crystal & space group & theory & result \\
\hline
HgMg$_{2}$Ra$_{3}$ & P4/mmm & DFT (PBEsol) & logarithmic average phonon frequency ω$_{log}$ 6.8 meV; λ⟨ω²⟩ 34 meV² \\
Ti2Ta2Cu3 & P6/mmm & DFT (PBEsol) & logarithmic average phonon frequency ω$_{log}$ 16.5 meV; intrinsic London penetration depth 56 nm; coherence length ξ of the defect-free superconductor 102 nm; Fermi-surface variation of the superconducting energy gap Δ 53 %; λ⟨ω²⟩ 225 meV² \\
LuLa$_{3}$ & I4/mmm & DFT (PBEsol) & logarithmic average phonon frequency ω$_{log}$ 7.2 meV; intrinsic London penetration depth 76 nm; coherence length ξ of the defect-free superconductor 23 nm; Fermi-surface variation of the superconducting energy gap Δ 16 %; λ⟨ω²⟩ 79 meV² \\
Ti$_{2}$NH & P3m1 & DFT (PBEsol) & logarithmic average phonon frequency ω$_{log}$ 35.0 meV; λ⟨ω²⟩ 455 meV² \\
SnPb$_{4}$In$_{2}$ & R$\bar{3}$m & DFT (PBEsol) & logarithmic average phonon frequency ω$_{log}$ 5.1 meV; intrinsic London penetration depth 36 nm; coherence length ξ of the defect-free superconductor 112 nm; Fermi-surface variation of the superconducting energy gap Δ 34 %; λ⟨ω²⟩ 52 meV² \\
AuSr & Cmcm & DFT (PBEsol) & logarithmic average phonon frequency ω$_{log}$ 8.4 meV; λ⟨ω²⟩ 25 meV² \\
GaSrSi & P$\bar{6}$m2 & DFT (PBEsol) & logarithmic average phonon frequency ω$_{log}$ 4.5 meV; intrinsic London penetration depth 80 nm; coherence length ξ of the defect-free superconductor 31 nm; Fermi-surface variation of the superconducting energy gap Δ 27 %; λ⟨ω²⟩ 162 meV² \\
Ru$_{2}$CaSiAs & I4mm & DFT (PBEsol) & logarithmic average phonon frequency ω$_{log}$ 19.5 meV; intrinsic London penetration depth 61 nm; coherence length ξ of the defect-free superconductor 2955 nm; λ⟨ω²⟩ 218 meV² \\
TiCuP & Pnma & DFT (r2SCAN) & logarithmic average phonon frequency ω$_{log}$ 26.2 meV; electron–phonon coupling constant times mean square phonon energy in r2SCAN 133 meV² \\
tetragonal diplatinum silicide & - & DFT (PBEsol) & logarithmic average phonon frequency ω$_{log}$ 11.7 meV; λ⟨ω²⟩ 109 meV² \\
ScZnAl & Imma & DFT (PBEsol) & logarithmic average phonon frequency ω$_{log}$ 20.6 meV; intrinsic London penetration depth 48 nm; coherence length ξ of the defect-free superconductor 2631 nm; λ⟨ω²⟩ 194 meV² \\
Tl$_{2}$MgY & Fm$\bar{3}$m & DFT (PBEsol) & logarithmic average phonon frequency ω$_{log}$ 5.3 meV; intrinsic London penetration depth 42 nm; coherence length ξ of the defect-free superconductor 244 nm; Fermi-surface variation of the superconducting energy gap Δ 32 %; λ⟨ω²⟩ 66 meV² \\
Ta3Re3Si2B & P-62m & DFT (PBEsol) & logarithmic average phonon frequency ω$_{log}$ 17.5 meV; intrinsic London penetration depth 91 nm; coherence length ξ of the defect-free superconductor 85 nm; Fermi-surface variation of the superconducting energy gap Δ 28 %; λ⟨ω²⟩ 316 meV² \\
In$_{2}$ThLa$_{5}$ & P4/mmm & DFT (PBEsol) & logarithmic average phonon frequency ω$_{log}$ 7.5 meV; intrinsic London penetration depth 85 nm; coherence length ξ of the defect-free superconductor 18 nm; Fermi-surface variation of the superconducting energy gap Δ 22 %; λ⟨ω²⟩ 93 meV²; pair-breaking current density in the absence of defects 78 MA/cm² \\
SnAuLi & P6$_{3}$/mmc & DFT (PBEsol) & logarithmic average phonon frequency ω$_{log}$ 6.2 meV; intrinsic London penetration depth 39 nm; coherence length ξ of the defect-free superconductor 842 nm; Fermi-surface variation of the superconducting energy gap Δ 75 %; λ⟨ω²⟩ 82 meV² \\
Bi$_{2}$Zr & I4/mcm & DFT (PBEsol) & logarithmic average phonon frequency ω$_{log}$ 10.7 meV; λ⟨ω²⟩ 33 meV² \\